Compound; Symmetry; System; Functional; Remark; me* [m₀]; expt.
PdSr₂O₄; Pbam; -; r²SCAN; -; 2.60; -
TaOAt₂; C2/m; -; r2SCAN+rVV10; -; 0.92; -
RbKCs₂Te₂; P4̄m2; -; HSE06; -; 0.32; -
NbKO₃; P4mm; -; vdW-DF2; doubtful: the cells may differ in a second way, such as a distortion that only some of them made, so their differences needn't come from the stated change; 0.45; -
Ac2NSeBr; C2/m; -; r2SCAN+rVV10; -; 0.45; -
CdSrBaAs₂; Cmc2₁; -; r2SCAN+rVV10; -; 0.18; -
ThNAt; P4/nmm; -; r2SCAN+rVV10; -; 0.87; -
CuClF₂; P1̄; -; r2SCAN+rVV10; -; 15.00; -
C6H2Cl4InN2S4; Cmcm; -; r2SCAN+rVV10; -; 3.10; -
BeNa₃O₃; P2₁/c; -; r²SCAN; -; 10.00; -
SnMgCuNaSe₄; I4̄; -; PBEsol; -; 0.08; -
InAlZnS₂Te₂; C2; -; r²SCAN; doubtful; 0.26; -
Rb2NaKH4; Cmmm; -; PBEsol; doubtful; 0.49; -
PuAgNaSe₃; Cmcm; -; r2SCAN+rVV10; -; 8.00; -
Tl2Pb2S3; C2/m; -; r2SCAN+rVV10; -; 0.21; -
Pa₂BaRb₂O₇; I4/mmm; -; r²SCAN; -; 16.00; -
Na3Ag3Sb2; R-3m; -; r2SCAN+rVV10; -; 0.24; -
Ag₄Ge₂S₄TeSe; Cm; -1% biaxial strain in the (001) plane; r²SCAN; -; 0.14; -
H₄MgCdO₄; P1; -; optB86b-vdW; -; 0.37; -
SiO₂; Cc; -; GLLB-SC; -; 0.61; SiO2 (amorphous): electron mass 0.5 m_e (film, tunnelling effective mass, thermally grown thin oxide, Fowler-Nordheim tunnelling)
In₂ScYN₄; R3m; -; PBEsol; -; 0.38; -
Sn₂HgPb₂S₅; R3̄m; -; r²SCAN; -; 0.26; -
V₂Si₂O₇; Fd3̄m; -; r2SCAN+U; -; 2.40; -
V₂SrBa₂O₈; R3̄m; -; r²SCAN; -; 2.50; -
C₂H₅CdN₃O₅S; P1̄; -; r2SCAN+rVV10; -; 12.00; -
ZnVO3F; P21/m; -; r²SCAN; -; 5.40; -
Cu6SnO8; Fm-3m; -; r²SCAN; -; 2.60; -
Li₂C₂O₄; P2₁/c; -; r²SCAN; -; 3.60; -
Rb₂Bi₂Se₃O₉F₂; Cm; -; r²SCAN; -; 0.60; -
Hg₂Tl₃Cl₇; I4/mmm; -; r2SCAN+rVV10; -; 0.52; -
H₆InGaN₂F₆; Cm; -2% biaxial strain in the (001) plane; PBEsol; -; 0.55; -
EuSiF6; R-3m; -; r²SCAN; -; 0.50; -